Calculated properties

formula & space group & case & functional & electron band mass [m_0] \\
\hline
Li(N$_2$H$_4$)$_2$(BH$_4$) & Pca2$_1$, no. 29 & - & r²SCAN+rVV10 & 2.00 \\
CsInP2Se7 & C2 & - & r²SCAN+rVV10 & 1.00 \\
MgCr2S4 & Fd-3m & - & r2SCAN meta-GGA & 0.77 \\
Cs$_2$SiB$_4$S$_9$ & C2, no. 5 & - & r²SCAN+rVV10 & 1.80 \\
Ba$_4$SiGe$_3$N$_8$ & P-4, no. 81 & - & TASK & 0.97 \\
Cd$_2$Mg$_6$S$_5$Te$_3$ & P3m1, no. 156 & ε$_{biax}$ = +1% in the (0001) plane, all other strains zero & HSE06 hybrid DFT & 0.27 \\
KNa5P2 & Immm & - & r²SCAN+rVV10 & 0.14 \\
aramayoite (Ag$_3$BiSb$_2$S$_6$) & - & - & r2SCAN meta-GGA & 0.65 \\
CaGa$_2$SiP$_4$ & I-42m, no. 121 & - & OFR2 & 0.13 \\
Ba$_2$YCu$_2$InO$_7$ & P4/mmm, no. 123 & - & r2SCAN meta-GGA & 0.96 \\
AgSbS$_2$ & Pnma, no. 62 & - & r2SCAN meta-GGA & 0.43 \\
SrBe$_6$ON$_4$ & C2/c, no. 15 & - & r2SCAN meta-GGA & 0.65 \\